r2SCAN meta-GGA run on Ba₂SrV₂O₈ in R3̄m, No. 166 finished: heat of formation = -3.12 eV/atom
r2SCAN meta-GGA run on LaPd2F8 in C2/m finished: volumetric mass density = 5.11 g/cm³